Simulation summary

* MoWRu$_{4}$Co$_{2}$ (space group P-6m2, #187): DFT (PBE) (remark: another spin order may be lower) total spin moment per formula unit 3.02 μB
* α-vanadyl sulfate: r2SCAN+rVV10 net moment per formula unit 1.00 μB
* C$_{20}$H$_{22}$MnN$_{12}$O$_{4}$ (space group P-1, #2): r2SCAN+rVV10 total magnetization per formula unit 5.00 μB
* MnCoGe$_{2}$ (space group P6$_{3}$/mmc, #194): r2SCAN meta-GGA total magnetic moment per formula unit 0.00 μB
* PaMnSi$_{2}$ (space group Cmcm, #63): r2SCAN meta-GGA total magnetic moment 0.00 μB/formula unit
* MnFeP$_{2}$S$_{6}$ (space group C2, #5): rev-vdW-DF2 (remark: another spin order may be lower) total spin moment per formula unit 7.81 μB
* Ta2OsSi (space group P42/n): r2SCAN meta-GGA magnetic moment per formula unit 0.00 μB
* Y5Ir2O12 (space group C2/m): r2SCAN+rVV10 net moment 0.00 μB/formula unit
* V2B (space group I4/mcm): r2SCAN meta-GGA magnetic moment per formula unit 0.00 μB
* ilmenite-type MnSnO3 (space group R-3): PBE+U magnetic moment 0.00 μB/formula unit
* Fe$_{9}$NiPtPd (space group Pm, #6): LDA (VWN) (remark: another spin order may be lower) total magnetic moment per formula unit 24.81 μB
* Ca$_{2}$Sb (space group I4/mmm, #139): r2SCAN+rVV10 net magnetic moment 0.00 μB per formula unit
* Mo$_{3}$Nb$_{2}$Cr$_{3}$N$_{8}$ (space group Pm, #6): DFT (PBEsol) (remark: not the ground state) magnetic moment 6.41 μB/formula unit
* Co4Ni8Cu (space group C2/m): DFT (PBEsol) magnetic moment per formula unit 11.53 μB
* Ti$_{3}$VSe$_{3}$Te$_{5}$ (space group P3m1, #156): HSE06 hybrid DFT (remark: another spin order may be lower) magnetic moment per formula unit 1.00 μB
* BaPd$_{2}$Al$_{2}$ (space group I4/mmm, #139): r2SCAN meta-GGA magnetic moment per formula unit 0.00 μB
* Sc12Co6Te (space group Im-3): r2SCAN meta-GGA total moment μ$_{tot}$ 1.08 μB per formula unit
* KLa$_{5}$Te$_{8}$ (space group I-4, #82): HSE06 hybrid DFT net magnetic moment 0.00 μB/formula unit
* PtCoNi6 (space group P4/mmm): WC (remark: another spin order may be lower) total magnetic moment 5.75 μB per formula unit
* BaSrFeTaO6 (space group F-43m): PBEsol+U+SOC (remark: not the ground state) total spin moment per formula unit 4.98 μB
* ThMo$_{6}$Te$_{8}$ (space group R-3, #148): r2SCAN meta-GGA total magnetic moment 0.00 μB per formula unit
* CoPt$_{2}$ (space group Cm, #8): r2SCAN meta-GGA net magnetic moment 2.87 μB per formula unit
* Ti$_{4}$FeCo$_{3}$ (space group Im-3m, #229): DFT (PBEsol) (remark: another spin order may be lower) total magnetic moment per formula unit 2.16 μB
* NiAg$_{2}$Mn$_{2}$O$_{6}$ (space group R3, #146): rMS-RPBEl (remark: another spin order may be lower) total magnetic moment 2.00 μB/formula unit
* TiNb2O4 (space group P1): r2SCAN+U total spin moment 0.01 μB/formula unit
* Hf$_{2}$Mn$_{3}$Al (space group P6$_{3}$/mmc, #194): DFT (PBE) net magnetic moment 0.00 μB per formula unit
* Cs$_{2}$MoF$_{5}$ (space group P4/mmm, #123): HSE06 hybrid DFT magnetic moment 0.00 μB per formula unit
* Cs$_{2}$Cd$_{2}$Te$_{3}$ (space group I4/m, #87): r2SCAN+rVV10 total magnetic moment 0.00 μB/formula unit
* Mg$_{4}$Co$_{3}$Al$_{2}$Sn$_{3}$O$_{16}$ (space group Cm, #8): r2SCAN+U magnetic moment per formula unit 0.00 μB
* Mg$_{2}$CoSe$_{3}$ (space group Cm, #8): r2SCAN+rVV10 net moment per formula unit 0.00 μB
* MgFeZn (space group Imma, #74): r2SCAN meta-GGA total moment μ$_{tot}$ 0.00 μB per formula unit
* Mg3NTe2 (space group Cm): r2SCAN+rVV10 magnetic moment per formula unit 0.00 μB